Simulation summary

Ni₆CuBe₂ in Immm by r2SCAN -> magnetic moment per atom 0.24 μB per atom
Ca(OCN)₂ in C2/m by rev-vdW-DF2 -> magnetic moment per atom 0.00 μB per atom
KMo₂F₆ in I4/mmm by r2SCAN+U -> magnetic moment per atom 0.00 μB per atom
K₂Be₂MnS₄ in C2/c by r2SCAN -> magnetic moment per atom 0.00 μB per atom
(S₄)(PF₆)₂ in C2/m by r2SCAN+D4 -> magnetic moment per atom 0.00 μB per atom
LaYCo₁₀ in P6/mmm by r2SCAN -> magnetic moment per atom 1.33 μB per atom
CuSeS in P2₁3 by vdW-DF3-opt2 -> magnetic moment per atom 0.00 μB per atom
BaIrP in P2₁3 by PBE -> magnetic moment per atom 0.00 μB per atom
Ti₂O₃(TeO₃) in P31m by r2SCAN -> magnetic moment per atom 0.00 μB per atom
La₂RhSn₄ in P1̄ by r2SCAN -> magnetic moment per atom 0.00 μB per atom
PbSnI₄ in P2₁/m by rev-vdW-DF2 -> magnetic moment per atom 0.00 μB per atom
NaInTe2 in I-42d by PBE -> magnetic moment per atom 0.00 μB per atom
Ca₃Lu₂Sn₃O₁₂ in Ia3̄d by r2SCAN -> magnetic moment per atom 0.00 μB per atom
YBO₃ in R3̄c by r2SCAN -> magnetic moment per atom 0.00 μB per atom
Li₂TiF₆ in P4₂/mnm by r2SCAN+rVV10 -> magnetic moment per atom 0.00 μB per atom
NaGe₂H₂(OH) in P3̄m1 by r2SCAN+rVV10 -> magnetic moment per atom 0.00 μB per atom
GaCrO₃ in R3̄ by r2SCAN+U -> magnetic moment per atom 0.00 μB per atom
Ti3Pd3GeP2 in P-62m by r2SCAN -> magnetic moment per atom 0.00 μB per atom
LiLuO₂ in R3̄m by r2SCAN -> magnetic moment per atom 0.00 μB per atom
Hf₂WB₂ in P4/mbm by r2SCAN -> magnetic moment per atom 0.00 μB per atom
SrPb₂As₂ in P3̄m1 by r2SCAN -> magnetic moment per atom 0.00 μB per atom
TlSb in Pm3̄m by r2SCAN+rVV10 -> magnetic moment per atom 0.00 μB per atom
Ag3GeTe4 in I-42m by r2SCAN -> magnetic moment per atom 0.00 μB per atom
CaB₂O₂(OH)₄ in C2/c by r2SCAN+rVV10 -> magnetic moment per atom 0.00 μB per atom